First-principles data

* Sr3In8Al3 (#71): DFT (r2SCAN) CIELAB lightness L* 86, CIELAB a* -1, colour coordinate b* -1, C*ab 2
* LaRhIrGa2 (#129): DFT (r2SCAN) DOS at the Fermi level (SOC included) 0.46 per eV per atom
* BaPtZn2 (Cmcm): DFT (r2SCAN) ε′(633 nm) -8.6, imaginary part of the dielectric function at 633 nm 16
* MnCoB2 (Amm2): DFT (r2SCAN) principal EFG component Vzz at the Mn site 1.56 ×10²¹ V/m², η of the EFG at Mn 0.23, size of the Mn NMR quadrupolar coupling CQ 12.4 MHz, highest zero-field quadrupole resonance frequency of the Mn nuclei 3.69 MHz, principal EFG component Vzz at the Co site 6.14 ×10²¹ V/m², η of the EFG at Co 0.38
* CoHfFeP glass (atomic ratio Co:Hf:Fe:P = 56:18:12:14): DFT (r2SCAN) (remark: a learned potential made the glass) harmonic lattice specific heat CV at 500 K 0.317 J/g·K, harmonic lattice specific heat CV at 600 K 0.320 J/g·K
* α-SeO2(100) on orthorhombic ZnSiN2(010): r2SCAN+rVV10 interfacial work of separation 1.06 J/m^2, closest atomic contact across the interface 1.72 Å, interfacial dipole 0.0389 eV
* Fe2Ni3Ge (P-3m1), at 3 GPa: DFT (PBEsol) magnetization M 0.95 μB per atom
* amorphous Hf19.8Y14.1Al2.2O64: r2SCAN+rVV10 (remark: a learned potential made the glass) density 7.522 g/cm3, Young modulus 135.478 GPa, average cation CN 6.336, bond length averaged over all bonds 2.177 Å, per-atom formation energy -3.762 eV atom⁻¹
* Tl2NiPu3O12 (#12): r2SCAN shifted to the HSE06 gap calculated absorption edge offset above Eg 0.01 eV, direct absorption onset at α = 10 μm⁻¹ 2.55 eV, α_direct at λ = 589 nm 0.00 per μm, ideal PCE at 0.5 μm absorber thickness (direct transitions only) 18.9 %
* KFe(CO3)(PO4) (P21): hybrid DFT (HSE06) calculated minimum direct energy gap 1.38 eV
* Gd3ScO (#221): DFT (r2SCAN) relative change in magnetic moment per unit volumetric strain, (dM/M)/(dV/V) 0.18, modulus of hydrostatic compression 63.7 GPa
* LaGaOSe2 (#29): DFT (r2SCAN) single-axis rms displacement u_rms (La, 298 K) 0.080 Å, single-axis rms displacement u_rms (Ga, 298 K) 0.099 Å, single-axis rms displacement u_rms (O, 298 K) 0.088 Å, single-axis rms displacement u_rms (Se, 298 K) 0.098 Å
* LaPt3Au2 (#191): DFT (r2SCAN) Drude plasma energy ħΩ_p 4.18 eV, √⟨v_F²⟩ 5.36 ×10⁵ m/s, interconnect figure of merit ρλ 16.6 ×10⁻¹⁶ Ω m², lowest plasma frequency ωp 3.71 eV, largest principal plasma frequency 4.99 eV, figure of merit ρλ along the optimal transport axis 12.9 ×10⁻¹⁶ Ω m²
* HgZn3S2Se2 (#38): GLLB-SC hole effective mass (harmonic mean over directions) 0.292 mₑ
* Sr4BiI5 (#12), self-localized hole: r2SCAN+rVV10 self-trapping energy 0.05 eV, energy level above the valence band maximum 0.51 eV, lattice distortion energy 0.46 eV
* AgIn2AsS2 (I-4m2): r2SCAN+rVV10 avg. on-site spring constant k of Ag 46 N/m, avg. on-site spring constant k of In 141 N/m, avg. on-site spring constant k of As 171 N/m, avg. on-site spring constant k of S 119 N/m